DFT results

| Compound | Symmetry | Theory | Unit cell volume (24 atoms) [Å³] |
|---|---|---|---|
| CaCu4In | F-43m | DFT-PBEsol | 366.1 |